DFT results

1. W, dilute Zn dopant: r2SCAN (remark: it replaces W) E_sol relative to the pure solute element 1.16 eV, enthalpy of dissolution per solute atom at saturation 1.16 eV, volume difference relative to the pure host -1.7 Å³ per solute atom, E_bind of the solute with its most strongly bound neighboring vacancy 0.32 eV